DFT results

Q: What does r2SCAN give for Pt2PdGe [Fmmm, No. 69]?
A: The unit cell volume is 483.1 Å³ and the number of formula units Z is 8.

Task: estimate the PBEsol result for rock-salt TaC [Fm-3m].
Answer: unit cell volume (8 atoms) 87.73 Å³

Task: estimate the HSE06 result for LaPd2SbAs [Cmcm].
Answer: unit cell volume 421.9 Å³ and number of atoms in the cell 20

Q: What does r2SCAN give for cubic K2SiF6 [Fm-3m]?
A: The volume of the conventional unit cell (Z = 4) is 518.9 Å³ and the volume per atom is 14.41 Å³.